Simulation summary

According to CHGNet 0.3.0 (machine-learned potential), C14 TiCr2 (P63/mmc) (-2.25% biaxial strain in the (10-10) plane) has an elastic strain energy of 8.148 meV per atom and an avg. in-plane stress (+ = tension) of -4.671 GPa.
According to EAM (force field), Ti₅Co₆Cu (Immm) (+3% uniaxial strain along [001]) (remark: doubtful: it relaxed to a cell whose proportions differ from the given one's by over 8%) has an elastic strain energy of 1.654 meV per atom and a uniaxial stress (+ tensile, − compressive) of 0.914 GPa.
According to DFT (PBEsol), CsKNa₂Te₂ (P4mm) (+2.4% biaxial strain in the (110) plane) has an elastic strain energy of 4.032 meV per atom and an avg. in-plane stress (+ = tension) of 0.692 GPa.
According to EAM (force field), Ag₂Al (Cmmm) (-1% uniaxial strain along [010]) (remark: doubtful: it relaxed to a cell whose proportions differ from the given one's by over 8%) has an elastic strain energy of 0.291 meV per atom and a uniaxial stress (+ tensile, − compressive) of -0.557 GPa.
At the vdW-DF2 level, CdHOBr (P6₃mc) (+1.5% biaxial strain in the (0001) plane) shows an elastic strain energy of 1.918 meV per atom and an avg. in-plane stress (+ = tension) of 1.191 GPa.
According to CHGNet 0.3.0 (machine-learned potential), Fe₂Co₃ (P3m1) (-2% uniaxial strain along [0001]) has an elastic strain energy of 1.643 meV per atom and a uniaxial stress (+ tensile, − compressive) of -2.801 GPa.
According to PET-OMat-S (machine-learned potential), Rh₂In₃ (P3̄m1) (-0.8% uniaxial strain along [0001]) has an elastic strain energy of 0.581 meV per atom and a uniaxial stress (+ tensile, − compressive) of -1.215 GPa.
According to DFT (r2SCAN), Zn₃Ga₂Se₆ (R3) (-1% biaxial strain in the (10-10) plane) has an elastic strain energy of 1.628 meV per atom and an avg. in-plane stress (+ = tension) of -0.998 GPa.